Calculated properties

Formula & Functional & Remark & Result & measured \\
\hline
B₆O(0001)/InNbO₄(010) heterojunction & r2SCAN+rVV10 with HSE06 band edges & - & VBO (B₆O − InNbO₄) 1.71 eV; CBO (B₆O − InNbO₄) -0.36 eV & - \\
LaSeF(0001)/Bi₂GeTe₄(0001) heterojunction & r2SCAN+rVV10 with HSE06 band edges & - & VBO (LaSeF − Bi₂GeTe₄) -1.44 eV & - \\
TeO₂(101)/SiC(110) (F4̄3m) heterojunction & r2SCAN+rVV10 with HSE06 band edges & - & VBO (TeO₂ − SiC) -1.30 eV; CBO (TeO₂ − SiC) 0.60 eV & - \\
hexagonal Si₃N₄(101̄0)/NdRhO₃(001) heterojunction & r2SCAN+rVV10 with HSE06 band edges & 4f levels left out & VBO (Si₃N₄ − NdRhO₃) -0.44 eV; CBO (Si₃N₄ − NdRhO₃) 3.09 eV & - \\
rhombohedral Ga₂O₃(0001)/PbS(111) heterojunction & r2SCAN+rVV10 with HSE06 band edges & - & VBO (Ga₂O₃ − PbS) -3.54 eV & - \\
P42/mnm RuIn3(101) on F-43m CdS(110) & r2SCAN+rVV10 with HSE06 band edges & - & VBO (RuIn₃ − CdS) 1.82 eV; CBO (RuIn₃ − CdS) 0.27 eV & - \\
cubic GaN(110)/BP(110) heterojunction & r2SCAN+rVV10 with dielectric-dependent hybrid r2SCAN band edges & - & VBO (GaN − BP) -2.28 eV & - \\
La₄O₄Se₃(100)/Cu₂ZnSiTe₄(001) heterojunction & r2SCAN+rVV10 with HSE06 band edges & - & VBO (La₄O₄Se₃ − Cu₂ZnSiTe₄) -1.18 eV; CBO (La₄O₄Se₃ − Cu₂ZnSiTe₄) 0.167 eV & - \\
BAs(110)/BaMg₂Sb₂(0001) heterojunction & r2SCAN+rVV10 with HSE06 band edges & - & VBO (BAs − BaMg₂Sb₂) 0.23 eV; CBO (BAs − BaMg₂Sb₂) 0.82 eV & - \\
CoAl₂O₄(100)/SrTiO₃(100) heterojunction & r2SCAN+rVV10 with HSE06 band edges & - & VBO (CoAl₂O₄ − SrTiO₃) 0.39 eV; CBO (CoAl₂O₄ − SrTiO₃) 2.14 eV & - \\
Ge(110)/Ga₂AsP(112) [zincblende (110)] heterojunction, fit 2 & r2SCAN+rVV10 & not checked against measurements & VBO (Ge − Ga₂AsP) 0.75 eV & - \\
I41/a BaWO4(101) on I4/mmm Rb2HgO2(110), fit 2 & r2SCAN+rVV10 with HSE06 band edges & - & VBO (BaWO₄ − Rb₂HgO₂) -2.20 eV; CBO (BaWO₄ − Rb₂HgO₂) 0.625 eV & - \\
MgPSe₃(0001)/CdZnTe₂(100) [zincblende (110)] heterojunction & r2SCAN+rVV10 with HSE06 band edges & - & VBO (MgPSe₃ − CdZnTe₂) -1.36 eV; CBO (MgPSe₃ − CdZnTe₂) 0.108 eV & - \\
cubic GaN(110)/CdTe(110) heterojunction & r2SCAN+rVV10 with HSE06 band edges & - & VBO (GaN − CdTe) -1.07 eV; CBO (GaN − CdTe) 0.65 eV & - \\
cubic LaAlO₃(110)/Bi₄Si₃O₁₂(110) heterojunction & r2SCAN+rVV10 with HSE06 band edges & - & VBO (LaAlO₃ − Bi₄Si₃O₁₂) 0.232 eV & - \\
SrCuAs(101̄2)/WSe₂(0001) heterojunction, fit 2 & r2SCAN+rVV10 with HSE06 band edges & - & VBO (SrCuAs − WSe₂) 1.25 eV; CBO (SrCuAs − WSe₂) 0.357 eV & - \\
InGaAs₂(100) [zincblende (110)]/cubic CdS(110) heterojunction & HSE & not checked against measurements & VBO (InGaAs₂ − CdS) 1.44 eV; CBO (InGaAs₂ − CdS) -0.08 eV & - \\
Ga₂AsP(100) [zincblende (110)]/CuGaSe₂(110) heterojunction & HSE & not checked against measurements & VBO (Ga₂AsP − CuGaSe₂) 0.11 eV; CBO (Ga₂AsP − CuGaSe₂) 0.50 eV & - \\
Fmmm Rb2P3(111) on Fd-3m Si(111) & r2SCAN+rVV10 with HSE06 band edges & - & VBO (Rb₂P₃ − Si) -0.280 eV; CBO (Rb₂P₃ − Si) -0.0388 eV & - \\
Si₃Ge(110) [diamond structure (100)]/ZnSnP₂(100) heterojunction & HSE & not checked against measurements & VBO (Si₃Ge − ZnSnP₂) -0.06 eV; CBO (Si₃Ge − ZnSnP₂) -0.94 eV & - \\
Sr₃SiO₅(110)/Si₂N₂O(100) heterojunction, fit 2 & r2SCAN+rVV10 with HSE06 band edges & - & VBO (Sr₃SiO₅ − Si₂N₂O) 2.90 eV; CBO (Sr₃SiO₅ − Si₂N₂O) 1.86 eV & - \\
Mg₂SiO₄(101)/ZnSe(100) heterojunction & r2SCAN+rVV10 with HSE06 band edges & - & VBO (Mg₂SiO₄ − ZnSe) -2.03 eV; CBO (Mg₂SiO₄ − ZnSe) 2.41 eV & - \\
Fm-3m SrF2(111) on R-3m RbHoSe2(0001) & r2SCAN+rVV10 with HSE06 band edges & 4f levels left out & VBO (SrF₂ − RbHoSe₂) -6.63 eV; CBO (SrF₂ − RbHoSe₂) -0.119 eV & - \\
BaCu₂O₂(100)/Ba₃V₂O₈(0001) heterojunction & r2SCAN+rVV10 with HSE06 band edges & - & VBO (BaCu₂O₂ − Ba₃V₂O₈) 2.39 eV; CBO (BaCu₂O₂ − Ba₃V₂O₈) -0.367 eV & - \\
I-42d MgGeAs2(001) on I-42d CdSnAs2(100) & r2SCAN+rVV10 with HSE06 band edges & not checked against measurements & VBO (MgGeAs₂ − CdSnAs₂) -0.32 eV; CBO (MgGeAs₂ − CdSnAs₂) 1.00 eV & - \\
Si(100)/cubic HfO₂(110) heterojunction & r2SCAN+rVV10 with HSE06 band edges & - & VBO (Si − HfO₂) 3.46 eV; CBO (Si − HfO₂) -0.86 eV & the interface of Si with HfO2: valence band offset = 3.04 eV (Si's edge is the higher, high-k gate stack on Si), conduction band offset = 1.5 eV (in size, film, XPS) \\
In₂Si₂O₇(110)/Ar(111) heterojunction & r2SCAN+rVV10 with HSE06 band edges & - & VBO (In₂Si₂O₇ − Ar) 2.32 eV; CBO (In₂Si₂O₇ − Ar) -3.31 eV & - \\
GeSb₂Te₄(0001)/NaMgAs(001) heterojunction & r2SCAN+rVV10 with HSE06 band edges & - & VBO (GeSb₂Te₄ − NaMgAs) -0.162 eV; CBO (GeSb₂Te₄ − NaMgAs) -1.69 eV & - \\
SiO₂(101) (P4₁2₁2)/Nb₂O₅(100) heterojunction & r2SCAN+rVV10 with HSE06 band edges & - & VBO (SiO₂ − Nb₂O₅) -0.52 eV; CBO (SiO₂ − Nb₂O₅) 2.93 eV & - \\
GaSb(110)/ZnTe(110) heterojunction & r2SCAN+rVV10 with HSE06 band edges & - & VBO (GaSb − ZnTe) 0.791 eV; CBO (GaSb − ZnTe) -0.629 eV & the interface of GaSb with ZnTe: valence band offset = 0.34 eV (GaSb's edge is the higher, (110) face, crystalline ZnTe on GaSb(110), photoemission), conduction band offset = 1.25 eV (in size, crystalline ZnTe on GaSb(110), photoemission) \\
GdTaO₄(010)/KCl(110) heterojunction & r2SCAN+rVV10 with HSE06 band edges & 4f levels left out & VBO (GdTaO₄ − KCl) -0.0434 eV; CBO (GdTaO₄ − KCl) -1.03 eV & - \\
AgBr(111)/rhombohedral Al₂O₃(0001) heterojunction & r2SCAN+rVV10 with HSE06 band edges & - & VBO (AgBr − Al₂O₃) 0.948 eV; CBO (AgBr − Al₂O₃) -5.30 eV & - \\